Calculated properties

| Formula | Symmetry | Method | Result |
|---|---|---|---|
| ZnSb2 | Pbca | Boltzmann equation in r²SCAN | coherence fraction κ_C/(κ_P + κ_C) at room temperature from r2SCAN BTE calculations 2.60 %; κ_L anisotropy (max/min) at room temperature from the r²SCAN phonon BTE 1.66; lattice contribution to the thermal conductivity along the least conducting axis at room temperature, calculated by solving the BTE with the r²SCAN functional 5.03 W m-1 K-1; mean ratio of phonon line width to phonon frequency at room temperature (DFT-BTE, r2SCAN) 0.91 %; orientation-averaged phonon thermal conductivity at room temperature from r²SCAN Boltzmann transport calculations 6.45 W m-1 K-1 |
| CaCd2HgSe4 | No. 121 | Boltzmann equation in r²SCAN+rVV10 | coherence fraction κ_C/(κ_P + κ_C) at room temperature from r2SCAN BTE calculations 18.70 %; κ_L anisotropy (max/min) at room temperature from the r²SCAN phonon BTE 1.16; lattice contribution to the thermal conductivity along the least conducting axis at room temperature, calculated by solving the BTE with the r²SCAN functional 0.57 W m-1 K-1; mean ratio of phonon line width to phonon frequency at room temperature (DFT-BTE, r2SCAN) 4.67 %; orientation-averaged phonon thermal conductivity at room temperature from r²SCAN Boltzmann transport calculations 0.63 W m-1 K-1 |
| beta-germanium nitride | - | Boltzmann equation in r²SCAN | coherence fraction κ_C/(κ_P + κ_C) at room temperature from r2SCAN BTE calculations 0.29 %; lattice thermal conductivity anisotropy κ_max/κ_min at room temperature (r2SCAN) 2.7; lowest directional κ_L at room temperature (r2SCAN) 38.96 W m-1 K-1; mean relative phonon linewidth at room temperature (r2SCAN) 0.2 %; orientation-averaged phonon thermal conductivity at room temperature from r²SCAN Boltzmann transport calculations 60.74 W m-1 K-1 |
| Ba4O6Zr | No. 167 | Boltzmann equation in r²SCAN | coherence fraction κ_C/(κ_P + κ_C) at room temperature from r2SCAN BTE calculations 19.03 %; lattice thermal conductivity anisotropy κ_max/κ_min at room temperature (r2SCAN) 1.53; lowest directional κ_L at room temperature (r2SCAN) 1.76 W m-1 K-1; mean relative phonon linewidth at room temperature (r2SCAN) 3.3 %; orientation-averaged phonon thermal conductivity at room temperature from r²SCAN Boltzmann transport calculations 2.07 W m-1 K-1 |
| Al2S2Se | No. 109 | Boltzmann equation in r²SCAN | coherence fraction κ_C/(κ_P + κ_C) at room temperature from r2SCAN BTE calculations 2.11 %; lattice thermal conductivity anisotropy κ_max/κ_min at room temperature (r2SCAN) 1.02; lowest directional κ_L at room temperature (r2SCAN) 5.43 W m-1 K-1; mean relative phonon linewidth at room temperature (r2SCAN) 1.2 %; orientation-averaged phonon thermal conductivity at room temperature from r²SCAN Boltzmann transport calculations 5.46 W m-1 K-1 |
| defect chalcopyrite manganese thiogallate | - | Boltzmann equation in r²SCAN | coherence fraction κ_C/(κ_P + κ_C) at room temperature from r2SCAN BTE calculations 1.00 %; mean ratio of phonon line width to phonon frequency at room temperature (DFT-BTE, r2SCAN) 0.90 % |
| In2MgS2Se2 | No. 166 | Boltzmann equation in r²SCAN+rVV10 | coherence fraction κ_C/(κ_P + κ_C) at room temperature from r2SCAN BTE calculations 1.59 %; κ_L anisotropy (max/min) at room temperature from the r²SCAN phonon BTE 6.84; lattice contribution to the thermal conductivity along the least conducting axis at room temperature, calculated by solving the BTE with the r²SCAN functional 1.63 W m-1 K-1; mean ratio of phonon line width to phonon frequency at room temperature (DFT-BTE, r2SCAN) 1.74 %; orientation-averaged phonon thermal conductivity at room temperature from r²SCAN Boltzmann transport calculations 7.95 W m-1 K-1; direction-averaged lattice thermal conductivity κ_L for 50 nm grains at room temperature from dispersion-corrected r2SCAN 3.8 W m-1 K-1 |
| yttrium arsenate | No. 14 | Boltzmann equation in r²SCAN | coherence fraction κ_C/(κ_P + κ_C) at room temperature from r2SCAN BTE calculations 15.24 %; κ_L anisotropy (max/min) at room temperature from the r²SCAN phonon BTE 1.11; lattice contribution to the thermal conductivity along the least conducting axis at room temperature, calculated by solving the BTE with the r²SCAN functional 3.01 W m-1 K-1; mean ratio of phonon line width to phonon frequency at room temperature (DFT-BTE, r2SCAN) 2.18 %; orientation-averaged phonon thermal conductivity at room temperature from r²SCAN Boltzmann transport calculations 3.14 W m-1 K-1 |
| Ga2KTe3Tl | No. 12 | Boltzmann equation in r²SCAN+rVV10 | coherence fraction κ_C/(κ_P + κ_C) at room temperature from r2SCAN BTE calculations 23.36 %; κ_L anisotropy (max/min) at room temperature from the r²SCAN phonon BTE 1.58; lattice contribution to the thermal conductivity along the least conducting axis at room temperature, calculated by solving the BTE with the r²SCAN functional 0.46 W m-1 K-1; mean ratio of phonon line width to phonon frequency at room temperature (DFT-BTE, r2SCAN) 4.77 %; average κ_lat (r2SCAN+vdW, 300 K) 0.60 W m-1 K-1 |
| bismuth scandate | No. 15 | Boltzmann equation in r²SCAN | coherence fraction κ_C/(κ_P + κ_C) at room temperature from r2SCAN BTE calculations 19.18 %; κ_L anisotropy (max/min) at room temperature from the r²SCAN phonon BTE 1.29; lattice contribution to the thermal conductivity along the least conducting axis at room temperature, calculated by solving the BTE with the r²SCAN functional 2.25 W m-1 K-1; mean ratio of phonon line width to phonon frequency at room temperature (DFT-BTE, r2SCAN) 2.97 %; κ_l,avg at room temperature (r²SCAN) 2.47 W m-1 K-1 |
| CaIn2O4 | Fd-3m | Boltzmann equation in r²SCAN | coherence fraction κ_C/(κ_P + κ_C) at room temperature from r2SCAN BTE calculations 3.96 %; κ_L anisotropy (max/min) at room temperature from the r²SCAN phonon BTE 1.00; lowest directional κ_L at room temperature (r2SCAN) 14.7 W m-1 K-1; mean ratio of phonon line width to phonon frequency at room temperature (DFT-BTE, r2SCAN) 1.55 %; orientation-averaged phonon thermal conductivity at room temperature from r²SCAN Boltzmann transport calculations 14.68 W m-1 K-1 |
| Cd4TeS3 | R3m | Boltzmann equation in r²SCAN+rVV10 | coherence fraction κ_C/(κ_P + κ_C) at room temperature from r2SCAN BTE calculations 3.00 %; κ_L anisotropy (max/min) at room temperature from the r²SCAN phonon BTE 1.52; lattice contribution to the thermal conductivity along the least conducting axis at room temperature, calculated by solving the BTE with the r²SCAN functional 2.85 W m-1 K-1; mean ratio of phonon line width to phonon frequency at room temperature (DFT-BTE, r2SCAN) 1.70 %; orientation-averaged phonon thermal conductivity at room temperature from r²SCAN Boltzmann transport calculations 3.84 W m-1 K-1; direction-averaged lattice thermal conductivity κ_L for 20 nm grains at room temperature from dispersion-corrected r2SCAN 1.53 W m-1 K-1 |
| Sr3LuBi3 | Pnma | Boltzmann equation in r²SCAN+rVV10 | coherence fraction κ_C/(κ_P + κ_C) at room temperature from r2SCAN BTE calculations 11.16 %; κ_L anisotropy (max/min) at room temperature from the r²SCAN phonon BTE 1.48; lattice contribution to the thermal conductivity along the least conducting axis at room temperature, calculated by solving the BTE with the r²SCAN functional 0.77 W m-1 K-1; mean ratio of phonon line width to phonon frequency at room temperature (DFT-BTE, r2SCAN) 1.75 %; orientation-averaged phonon thermal conductivity at room temperature from r²SCAN Boltzmann transport calculations 0.89 W m-1 K-1 |
| α-molybdenum disilicide | No. 139 | Boltzmann equation in r²SCAN | coherence fraction κ_C/(κ_P + κ_C) at room temperature from r2SCAN BTE calculations 0.37 %; mean ratio of phonon line width to phonon frequency at room temperature (DFT-BTE, r2SCAN) 0.25 % |
| ordered Mg0.5Zn0.5S | No. 115 | Boltzmann equation in r²SCAN | coherence fraction κ_C/(κ_P + κ_C) at room temperature from r2SCAN BTE calculations 0.51 %; κ_L anisotropy (max/min) at room temperature from the r²SCAN phonon BTE 1.26; lattice contribution to the thermal conductivity along the least conducting axis at room temperature, calculated by solving the BTE with the r²SCAN functional 15.10 W m-1 K-1; mean ratio of phonon line width to phonon frequency at room temperature (DFT-BTE, r2SCAN) 0.96 %; κ_l,avg at room temperature (r²SCAN) 17.67 W m-1 K-1 |
| SrLu2O4 | Cmcm | Boltzmann equation in r²SCAN | coherence fraction κ_C/(κ_P + κ_C) at room temperature from r2SCAN BTE calculations 3.70 %; κ_L anisotropy (max/min) at room temperature from the r²SCAN phonon BTE 1.96; lowest directional κ_L at room temperature (r2SCAN) 6.30 W m-1 K-1; mean ratio of phonon line width to phonon frequency at room temperature (DFT-BTE, r2SCAN) 1.93 %; orientation-averaged phonon thermal conductivity at room temperature from r²SCAN Boltzmann transport calculations 8.91 W m-1 K-1 |